DFT results

Compound & Space group & System & Method & Remark & Result \\
\hline
LaY$_{8}$ & Fmm2 & - & DFT-r2SCAN & - & resistivity times mean free path along worst axis 46.7 ×10⁻¹⁶ Ω m²; spin polarisation of current -10 % \\
WNiRu$_{2}$ & P4/mmm & - & DFT-r2SCAN & - & states at Fermi level with spin-orbit coupling 0.49 per eV per atom; cohesive energy with spin-orbit coupling 6.12 eV/atom \\
TaSnScO6 & P42nm & - & DFT-r2SCAN & signs depend on the cell's orientation & electrons' part of the Pockels coefficient (r33) 0.34 pm/V; electrons' part of the Pockels coefficient (r13) 0.27 pm/V; electrons' part of the Pockels coefficient (r51) 0.24 pm/V \\
EuAl4S7 & Pmn21 & - & DFT-HSE06 & - & computed band gap 3.4 eV \\
C$_{2}$H$_{7}$N$_{3}$O$_{2}$ & P-1 & - & r²SCAN+rVV10 & - & computed smallest direct gap 4.031 eV \\
ordered Mg$_{0.75}$Hg$_{0.25}$Te & P-43m & temperature: 300 K & r²SCAN+rVV10 & - & frequency below which heat is carried in 100 nm grains (50%) 48 cm-1; frequency below which heat is carried in 100 nm grains (90%) 86 cm-1 \\
Cu$_{2}$FeGeS$_{4}$ & Pmn2$_{1}$ & - & r²SCAN shifted to the HSE06 gap & - & refractive index at 589 nm (along a) 3.45; refractive index at 589 nm (along b) 3.84; refractive index at 589 nm (along c) 3.42 \\
F-43m GaSb(110) on I-42d CuAlTe2(110), fit 4 & - & - & r²SCAN+rVV10 with HSE06 band edges & this method missed its lab check & valence offset (film less substrate) 0.72 eV; conduction offset (film less substrate) -0.77 eV \\
Y$_{4}$CuTeSe$_{2}$ & P2/m & - & r²SCAN+rVV10 & - & width of hyperbolic range 0.00 eV; mean interband ε2 from 800 to 2500 nm 23 \\
Ba$_{3}$Ge$_{2}$B$_{6}$O$_{16}$ & P-1 & - & DFT-r2SCAN & - & computed band gap 5.1 eV \\
RuI$_{2}$Br & Ama2 & - & r²SCAN+rVV10 & - & electrons per atom (filled shells, Ru 4d) 7.0; band centre from the Fermi level (filled shells, Ru 4d) -2.32 eV; electrons per atom (filled shells, I 5p) 5.0; band centre from the Fermi level (filled shells, I 5p) -2.91 eV; electrons per atom (filled shells, Br 4p) 5.3; band centre from the Fermi level (filled shells, Br 4p) -3.35 eV \\
Nb3BC3 & Imm2 & - & r²SCAN+SOC & - & computed band gap 0.0 eV \\
Ba$_{2}$GdTaO$_{6}$ (barium gadolinium tantalum oxide) & C2/m & - & DFT-r2SCAN & - & sizes of spin moments (with spin-orbit coupling, Gd) 6.81 μB; net spin moment (with spin-orbit coupling) 6.97 μB per formula unit \\
RbLa$_{3}$F$_{10}$ & Fm-3m & - & DFT-r2SCAN & - & energy of formation -4.3 eV/atom \\
Cu$_{2}$HgSiTe$_{4}$ (001) grown on indium phosphide (110) & - & - & r²SCAN+rVV10 & - & work of separation 0.559 J/m²; shortest distance across 2.20 Å; interface dipole -0.0506 eV \\
bixbyite diindium trioxide & Ia-3 & Al dopant on an In site paired with a Si dopant on an In site & DFT-HSE06 & the host may rearrange around Al_In–Si_In(+3) & transition level above valence band (+3/+2) 0.22 eV; transition level below conduction band (+3/+2) 2.38 eV \\
Rb$_{3}$IrO$_{4}$ & I4/mmm & - & DFT-HSE06 & - & sizes of the largest moments within atomic spheres (Ir) 0.69 μB; sizes of the largest moments within atomic spheres (O) 0.22 μB \\
AcCoSeO$_{6}$ & P312 & - & r²SCAN+U & - & mean electron mass 1.90 m_e \\
Ga$_{4}$Bi$_{3}$As & P-43m & - & r²SCAN+rVV10 & - & states at the Fermi level 0.033 per eV per atom \\
MoPt9Cu2 & P4/mmm & - & DFT-r2SCAN & - & elastic constant (C11) 347 GPa; elastic constant (C12) 213 GPa; elastic constant (C13) 214 GPa; elastic constant (C33) 345 GPa; elastic constant (C44) 109 GPa; elastic constant (C66) 116 GPa \\
InGaZnO$_{4}$ (indium gallium zinc oxide) & P2/m & In monovacancy paired with a H interstitial defect, ordered alloy & PBE0 & - & binding energy (positive if they attract) (v_In(-2) + H_i(+1) → v_In–H_i(-1)) 2.22 eV; binding energy (positive if they attract) (v_In(-3) + H_i(+1) → v_In–H_i(-2)) 2.42 eV \\
BaV$_{3}$O$_{8}$ & P-1 & temperature: 300 K & r²SCAN+U & - & lattice thermal conductivity 2.5 W/(m K); isotopically pure lattice thermal conductivity 2.5 W/(m K); lattice thermal conductivity in 100 nm grains 2.0 W/(m K); lattice thermal diffusivity 1.1 mm²/s; isochoric heat capacity 2.31 MJ/(m³ K); heat capacity weighted anharmonic linewidth percent of frequency 3.2 \\
CaAu$_{2}$Zn$_{9}$ & I4$_{1}$/amd & - & DFT-r2SCAN & - & plasma frequency 4.16 eV; rms Fermi velocity 5.93 ×10⁵ m/s; resistivity times mean free path 18.9 ×10⁻¹⁶ Ω m²; lowest plasma frequency 3.50 eV; highest plasma frequency 4.46 eV; resistivity times mean free path along best axis 16.9 ×10⁻¹⁶ Ω m² \\
UP2O7 & P1 & - & r²SCAN+U & - & net moment 0.1 μB/atom \\